Crystal; Symmetry; Functional; Result
Ba5Pt2In; I4/mcm, No. 140; DFT-r2SCAN; "saturation magnetic polarisation J_s 0.010 T; Fermi-level spin polarization 4 %"
Sc2CoPtC; P4/mmm, No. 123; DFT-r2SCAN; "saturation magnetic polarisation J_s 0.20 T; Fermi-level spin polarization -4 %"
RbCr5Se8; C2/m; DFT-r2SCAN; saturation magnetic polarisation J_s 0.57 T
Cs2Co3CrF12; R-3m, No. 166; r2SCAN+U; "saturation magnetic polarisation J_s 0.29 T; Fermi-level spin polarization -100 %"
CaMg3Pd2; P6/mmm, No. 191; DFT-r2SCAN; "saturation magnetic polarisation J_s 0.039 T; Fermi-level spin polarization 0.0 %"
Ce2YNi2Si2; R-3m, No. 166; DFT-r2SCAN; "saturation magnetic polarisation J_s 0.096 T; Fermi-level spin polarization 55 %"
K3Li2NbF9; P-3m1; DFT-r2SCAN; saturation magnetic polarisation J_s 0.057 T
CsRbPuO3; C2/c, No. 15; r2SCAN+U; saturation magnetic polarisation J_s 0.32 T
MnFeIr6; P4/mmm, No. 123; DFT-r2SCAN; "saturation magnetic polarisation J_s 0.075 T; Fermi-level spin polarization -23 %"
Sc2MgCrC; P4/mmm, No. 123; DFT-r2SCAN; "saturation magnetic polarisation J_s 0.29 T; Fermi-level spin polarization -36 %"
Pd3Pt4Au2; P3m1, No. 156; DFT-r2SCAN; "saturation magnetic polarisation J_s 0.11 T; Fermi-level spin polarization -21 %"
EuP5O14; P21/c, No. 14; DFT-r2SCAN; saturation magnetic polarisation J_s 0.27 T
SrIr2Sb2; P4/nmm, No. 129; DFT-r2SCAN; "saturation magnetic polarisation J_s 0.028 T; Fermi-level spin polarization 23 %"
TiTaZn2; P4mm, No. 99; DFT-r2SCAN; "saturation magnetic polarisation J_s 0.14 T; Fermi-level spin polarization 21 %"
Cr2Fe3Rh4; C2/m, No. 12; DFT-r2SCAN; "saturation magnetic polarisation J_s 0.42 T; Fermi-level spin polarization -36 %"
Sc2Hf2Sn2C; I4/mmm, No. 139; DFT-r2SCAN; "saturation magnetic polarisation J_s 0.031 T; Fermi-level spin polarization -6 %"
MnNi15Zn4; P4/mmm, No. 123; DFT-r2SCAN; "saturation magnetic polarisation J_s 0.56 T; Fermi-level spin polarization -50 %"
KAg2PuCl6; R-3, No. 148; r2SCAN+U; saturation magnetic polarisation J_s 0.20 T
C32H28Br2CuN4; P-1, No. 2; r2SCAN+rVV10; saturation magnetic polarisation J_s 0.018 T
Na3Mg2TcO6; C2/m, No. 12; DFT-r2SCAN; saturation magnetic polarisation J_s 0.18 T
Y4NiGa3; Pmm2; DFT-r2SCAN; "saturation magnetic polarisation J_s 0.023 T; Fermi-level spin polarization 1 %"
TlCuScF6; C2, No. 5; r2SCAN+U; saturation magnetic polarisation J_s 0.076 T
B2 MnNi; -; DFT-r2SCAN; "saturation magnetic polarisation J_s 2.25 T; Fermi-level spin polarization -39 %"
MgFePd14; P4/mmm; DFT-r2SCAN; "saturation magnetic polarisation J_s 0.36 T; Fermi-level spin polarization -50 %"
HfVTe4; P2/m, No. 10; r2SCAN+rVV10; "saturation magnetic polarisation J_s 0.10 T; Fermi-level spin polarization 43 %"
Gd3InN; Pm-3m, No. 221; DFT-r2SCAN; "saturation magnetic polarisation J_s 2.20 T; Fermi-level spin polarization 55 %"
YFe3Ga2; P6/mmm; DFT-r2SCAN; "saturation magnetic polarisation J_s 0.72 T; Fermi-level spin polarization -48 %"
CeGa3(BO3)4; R32, No. 155; r2SCAN+U; saturation magnetic polarisation J_s 0.059 T
CeCuOTe; P21/m, No. 11; DFT-r2SCAN; saturation magnetic polarisation J_s 0.15 T
Mg3Mn4S8; C2/m, No. 12; DFT-r2SCAN; "saturation magnetic polarisation J_s 0.34 T; Fermi-level spin polarization 100 %"
LiVO(PO4)·2H2O; Cmce; r2SCAN+U; saturation magnetic polarisation J_s 0.091 T
CuPd3O6; R3, No. 146; DFT-r2SCAN; "saturation magnetic polarisation J_s 0.11 T; Fermi-level spin polarization 71 %"